Computed values

1. fergusonite gadolinium orthoniobate: PBE0 (remark: other calculations of this phase find no net moment) net magnetic moment 7.00 μB/formula unit
2. CaSi3 [I4/mmm]: r²SCAN net moment per formula unit 0.00 μB
3. Fe6Co5NiPt2 [Amm2, No. 38]: EV93 (remark: another spin order may be lower) magnetic moment 26.50 μB/formula unit
4. Lu2Hf2N [P-3m1, No. 164]: r²SCAN (remark: the magnetic order is undecided) magnetic moment per formula unit 1.06 μB
5. Nd2MnPdO6 [P21/c, No. 14]: r2SCAN+U (remark: 4f moments left out) net magnetic moment 0.00 μB per formula unit
6. Mg2Mn2Nb2O9 [P-3c1, No. 165]: r²SCAN magnetic moment 0.00 μB/formula unit
7. Fe2GeC4 [Fd-3m, No. 227]: optB88-vdW (remark: another spin order may be lower) total spin moment 2.54 μB per formula unit
8. ScNi2VO6 [P21/m]: PBE+U (remark: another spin order may be lower) net moment 4.0 μB/formula unit
9. MgMnO3 ilmenite: HSE06 (remark: not the ground state) net magnetic moment 3.0 μB/formula unit
10. Ni2In-type MnPtGa: r2SCANh total magnetic moment 4.25 μB per formula unit
11. CdMoF6 [R-3, No. 148]: r2SCAN+rVV10 magnetic moment per formula unit 2.0 μB
12. cesium orthophosphate (Cs3PO4) [R3m, No. 160]: PBEsol net magnetisation per formula unit 0.00 Bohr magnetons
13. MnIrCoSn [F-43m, No. 216]: r²SCAN magnetic moment per formula unit 5.06 μB
14. Zn2InSbO6 [R3, No. 146]: r²SCAN net magnetic moment 0.00 μB per formula unit
15. LiSnSe2 [I41/amd, No. 141]: r2SCAN+rVV10 magnetic moment 0.00 μB per formula unit
16. Cs2Ni3P3 [P-6m2, No. 187]: r2SCAN+rVV10 net moment 0.00 μB/formula unit
17. Fe2MnGa [Fm-3m]: HSE06 (remark: in its own antiferromagnetic order) total magnetic moment per formula unit 0.00 μB
18. Eu2SeTe [R-3m, No. 166]: PBE (remark: another spin order may be lower) magnetic moment 13.98 μB per formula unit
19. ZrNbMn4 [R3m]: r²SCAN total spin moment per formula unit 4.6 μB
20. Rb2TlI3 [P-3m1, No. 164]: r²SCAN net magnetic moment 0.00 μB per formula unit
21. LiMgZn2GaO5 [C2, No. 5]: r²SCAN net magnetic moment 0.00 μB/formula unit
22. Mn4Pd4Ge [I4/mmm, No. 139]: PBEsol (remark: not the ground state) total spin moment 15.54 μB/formula unit
23. CaCo3Mn4O12 [Im-3, No. 204]: r²SCAN (remark: another spin order may be lower) total magnetic moment 21.0 μB per formula unit
24. RbClO3 [R3m]: r²SCAN magnetic moment 0.00 μB per formula unit
25. CdZnGe2As4 [I-4]: HSE06 magnetic moment 0.00 μB/formula unit
26. ScGeTe4 [Cmc21, No. 36]: r2SCAN+rVV10 net moment 0.00 μB/formula unit
27. Re5CN [P-6m2, No. 187]: r²SCAN total spin moment per formula unit 0.00 μB
28. cobalt monoaluminide (CoAl) [R-3m, No. 166]: r²SCAN (remark: another spin order may be lower) net magnetisation per formula unit 1.08 Bohr magnetons
29. TlAgTe [P-62m]: PBE net magnetisation per formula unit 0.00 Bohr magnetons
30. hydridosilsesquioxane (H2Si2O3) [P6mm, No. 183]: r2SCAN+rVV10 net magnetic moment 0.00 μB/formula unit
31. La8CoNi3 [Pm, No. 6]: r2SCAN+rVV10 total spin moment 0.00 μB per formula unit
32. LaMn2Al2 [I4/mmm, No. 139]: r²SCAN magnetic moment 0.00 μB per formula unit